Calculated properties

monolayer MoTe2 supported on Pt (100) by r2SCAN+rVV10 → unrelaxed separation energy per unit area 1.692 J/m^2, vertical distance between the monolayer and the surface 2.381 Å, WF of the contact 5.813 eV, shift of the vacuum level caused by the 2D overlayer -1.393 eV